Simulation summary

Task: estimate the r²SCAN+rVV10 result for SnAlGaMgAs4 in #82.
Answer: ρ 4.51 g cm⁻³, energy above the lowest-energy combination of other phases 16 meV per atom and E_coh per atom 3.48 eV/atom

Task: estimate the SCAN result for CrSnO4 (chromium tin oxide) in #65 (remark: doubtful: the cells may be in different spin or electronic states, so their differences needn't come from the stated change).
Answer: largest atomic spin magnetic moment 2.236 μB

Q: What does vdW-DF2 give for C14 YOs2 in P63/mmc?
A: The volume per atom is 19.4 Å3/atom.

Q: What does r²SCAN+rVV10 with HSE06 band edges give for Fm-3m YB12(110) on I222 Ag2BaSnS4(100) (remark: this method failed a lab check: a barrier's change between two metals on one substrate)?
A: The barrier height ΦBn is 1.35 eV and the barrier height ΦBp is -0.0321 eV.

Q: What does r²SCAN+rVV10 give for rhombohedral Bi(0001) grown on cubic C(111)?
A: The minimum interfacial distance is 2.40 Å and the interface dipole potential is -1.13 eV.

Q: What does r2SCAN meta-GGA give for the Pd-Ag-Al compound PdAgAl2 in #225?
A: The plasma energy ħω_p is 7.68 eV, the rms electron group velocity at EF is 13.0 ×10⁵ m/s and the product of resistivity and mean free path is 10.9 ×10⁻¹⁶ Ω m².

Q: What does r²SCAN+rVV10 give for K2Ba2USe6 (potassium barium uranium selenide) in #12?
A: The energy above the convex hull is 88 meV per atom, the E_coh per atom is 4.27 eV/atom, the ρ is 4.53 g cm⁻³ and the formation enthalpy with spin-orbit coupling is -1.696 eV/atom.

Task: estimate the HSE06 with spin–orbit coupling result for hole carriers in 2H-MoSe2.
Answer: thermopower S with 1e+18 carriers/cm³ at 600 K 576 uV/K, thermopower S with 1e+19 carriers/cm³ at 600 K 379 uV/K, thermopower S with 1e+20 carriers/cm³ at 600 K 199 uV/K and thermopower S with 1e+21 carriers/cm³ at 600 K 82 uV/K

Q: What does vdW-DF give for α-Mg2C3?
A: The volume per atom is 13.2 Å3/atom.

Task: estimate the r2SCAN meta-GGA result for Cu2TiSe3 (copper titanium selenide) in #12.
Answer: root-mean-square displacement of Cu along one axis at 0 K 0.049 Å, root-mean-square displacement of Ti along one axis at 0 K 0.045 Å and root-mean-square displacement of Se along one axis at 0 K 0.041 Å

Task: estimate the r²SCAN+rVV10 result for a neutral missing germanium atom in Ge4Se3S in #2 (site 2i at 0.24 0.87 0.38, Ge-rich).
Answer: formation energy E_f 1.21 eV

Task: estimate the r²SCAN+rVV10 with HSE06 band edges result for α-Al(110) on top of yellow TlI(001) (remark: this method failed a lab check: a barrier's change between two metals on one substrate).
Answer: barrier height ΦBp 1.66 eV